DFT results

KBaBiUO7 (Ama2), (110) surface / r2SCAN meta-GGA / surface ionization potential (IP) 6.02 eV
Li2CN2 (101)/MgMoO4 (010) interface / r²SCAN+rVV10 with HSE06 band edges / valence band offset of Li2CN2 with respect to MgMoO4 2.18 eV / conduction band offset of Li2CN2 with respect to MgMoO4 1.98 eV
TiMoNi2Al4 (Pmm2), W substituting for Mo, 1 in 4 / r2SCAN meta-GGA / DOS near EF (about ±0.4 eV) 0.619 states/eV per atom
BaCuRuO5 (P-1) / r2SCAN meta-GGA / net magnetization 0.12 μB/atom